Simulation summary

Compound  Symmetry  System  Functional  Remark  Result
In₂AgYb  Cmcm  -  PET-OMat-S (machine-learned potential)  -  bulk modulus 65 GPa
Cu3Nb2O8  P-1  -  r²SCAN+U  -  net magnetic moment 0.00 μB per atom
Ag₂KSbSe₄  I4̄2m  -  r²SCAN+rVV10  -  mean Bader basin volume (K) 21.2 Å³; mean Bader basin volume (Ag) 24.2 Å³; mean Bader basin volume (Sb) 21.6 Å³; mean Bader basin volume (Se) 32.9 Å³
Sn₃Hf₂S₉Se  Cm  two-dimensional structure, 2 layers thick  r²SCAN+D3(BJ)  -  cleavage energy 0.31 J/m²
Al₈ZrC₇  R3̄m  for T = 300 K  DFT (r2SCAN)  -  lattice thermal conductivity (a) 23 W/(m K); lattice thermal conductivity (b) 23 W/(m K); lattice thermal conductivity (c) 9.6 W/(m K)
MoAl₆Cd₄O₁₆  I4̄3m  -  DFT (r2SCAN)  -  field gradient Vzz (Cd) 10.2 ×10²¹ V/m²; field gradient's asymmetry (Cd) 0.00; field gradient Vzz (Al) 0.41 ×10²¹ V/m²; field gradient's asymmetry (Al) 0.00; quadrupole coupling size (Al) 1.46 MHz; highest NQR line (Al) 0.437 MHz
Rh5Al  Cmmm  -  hybrid DFT (HSE06)  doubtful: it includes the strain energy of another functional's geometry  formation energy -0.40 eV per atom
FePdSi  P4/nmm  -  hybrid DFT (HSE06)  -  calculated band gap 0.00 eV
B2NSb  R3m  -  DFT (r2SCAN)  -  lowest optical phonon at the zone centre (negative if imaginary) -245.3 cm⁻¹
Zr4FeCo  I422  -  HISS+SOC  -  density of states within about 0.4 eV of the Fermi level 0.571 states/eV per atom
ordered PbS₀.₂₅Se₀.₅Te₀.₂₅  P4mm  -  DFT-PBEsol  -  formation energy -0.47 eV per atom
Pd₂Ba₃As₂  Immm  -  r²SCAN+rVV10  -  formation energy -1.04 eV per atom